- Hf-Co-Ni-Pd compound Hf₄Co₂NiPd (Pmm2), m/n superlattice, m = 2, n = 2: DFT (r2SCAN) mean distance from Pd to its 9 nearest neighbours 2.736 Å